compound & symmetry & method & unit cell volume [Å³] & number of atoms in the cell & volume per atom [Å³] \\
\hline
AsTa & P63mc & GGA-PBE & 75.02 & 4 & 18.76 \\